Task: estimate the PBE result for AlInCu (#38).
Answer: cell volume 423.7 Å³ and number of formula units Z 8